Calculated properties

Task: estimate the HSE06 result for LaInS2 (P63/mmc).
Answer: cell volume (8 atoms) 233.0 Å³ and volume per atom 29.12 Å³

Q: What does PBE give for CaCdZnSb2 (P3m1)?
A: The conventional cell volume (Z = 1) is 139.9 Å³.

Q: What does vdW-DF3-opt2 give for Hf5Sb4 (P63/mcm)?
A: The volume of the unit cell (18 atoms) is 387.3 Å³.

Q: What does r2SCAN+rVV10 give for CsRbBe2Br6 (C2/c)?
A: The cell volume is 1477 Å³ and the number of formula units Z is 4.